Calculated properties

DFT (r2SCAN) run on Ti3NbGa2 in P-3m1 finished: average Bader volume per Ti atom = 11.8 Å³, average Bader volume per Nb atom = 19.4 Å³, average Bader volume per Ga atom = 21.0 Å³
DFT (r2SCAN) run on Ag2Ga5Al5 in C2/m finished: average Bader volume per Ag atom = 22.0 Å³, average Bader volume per Ga atom = 19.8 Å³, average Bader volume per Al atom = 13.7 Å³